Calculated properties

tetragonal Ni9InGa2 [P4/mmm, tetragonal]
functional: r²SCAN
convex hull distance ΔE_hull: 28 meV per atom
E_coh: 4.36 eV atom⁻¹
DOS at the Fermi level: 0.57 per eV per atom
band value of the electronic specific heat coefficient: 16.1 mJ/(mol K²)
volumetric mass density: 9.33 g/cm³

tetragonal NiAgIr6 [P4/mmm, tetragonal]
functional: PBEsol+DMFT
Sommerfeld constant: 40.592 mJ/(mol K²)